Calculations on Ba3Sr2Ag2 in C2/m with r2SCAN yield a unit cell volume (Z = 2) of 639.2 Å³ and a volume per atom of 45.66 Å³.
Calculations on MgHg7S5Se3 in P3m1 with r2SCAN yield a unit cell volume of 431.9 Å³ and a number of atoms in the cell of 16.